PBEsol predicts that ScIn3N4 [P-43m] has a conventional cell volume of 121.1 Å³ and a number of formula units Z of 1. PBEsol predicts that the Ti-W-Ru compound TiWRu2 [P4/mmm] has a conventional cell volume of 57.29 Å³ and a number of atoms in the cell of 4. SevenNet-0+D3(BJ) (machine-learned potential) gives GeBi2 [Pbam] a conventional cell volume (Z = 8) of 746.3 Å³. r2SCAN gives the lithium cerium germanide Li4Ce3Ge4 [Immm] a conventional cell volume of 450.8 Å³ and a number of atoms in the cell of 22. vdW-DF2 predicts that Zn3CdGeO6 [R3m] has a conventional cell volume (hexagonal axes) of 434.7 Å³ and a number of formula units Z of 3. r2SCAN gives BSiPN4 [R3] a conventional cell volume (hexagonal axes) of 245.3 Å³ and a number of atoms in the cell of 21. r²SCAN+rVV10 predicts that the cadmium indium bromide CdInBr3 [Pnma] has a conventional cell volume of 589.0 Å³, a number of atoms in the cell of 20 and a volume per atom of 29.45 Å³. PBE+D3(BJ) predicts that Mo2SSeTe2 [P3m1] has a conventional cell volume of 125.8 Å³, a number of atoms in the cell of 6 and a volume per atom of 20.97 Å³. r2SCAN predicts that the rubidium magnesium hydride Rb2MgH4 [Pnma] has a conventional cell volume of 572.3 Å³ and a number of atoms in the cell of 28. r²SCAN+rVV10 gives C15H11NOS2 [P-1] a conventional cell volume of 628.2 Å³ and a number of atoms in the cell of 60. r²SCAN+D3(BJ)-ATM gives RhClIBr [C2] a conventional cell volume (16 atoms) of 445.5 Å³. r²SCAN+rVV10 gives MnGeO2 [Cmc21] a conventional cell volume of 212.1 Å³, a number of atoms in the cell of 16 and a volume per atom of 13.25 Å³.